Computed values

At the PBEsol+DMFT level, Nb (-2% (001) biaxial strain) shows an electronic heat capacity coefficient γ of 3.885 mJ/(mol K²). Measurements on unstrained Nb (bcc, Im-3m) find a Sommerfeld coefficient of 7.79 mJ/(mol K²).
At the r2SCAN+rVV10 level, SiAsPo3 (space group R-3) shows an energy above hull of 131 meV/atom, a cohesive energy of 2.97 eV/atom, a states at Fermi level of 0.001 per eV per atom, an unenhanced Sommerfeld coefficient of 0.005 mJ/(mol K²), a density of 7.65 g/cm³ and a formation energy with spin-orbit coupling of 0.124 eV/atom.